DFT results

According to DFT-r2SCAN, Ti5C4O (Immm) has an E_form of -1.40 eV per atom. At the DFT-r2SCAN level, Hf2Ti3Bi2 (C2/m) shows an E_form of -0.18 eV per atom. According to DFT-r2SCAN, FeB-type YNi (Pnma) has an E_form of -0.37 eV per atom. At the DFT-r2SCAN level, Fe4Pt6CoNi (P4/mmm) (2:2 superlattice) shows an E_form of -0.27 eV per atom.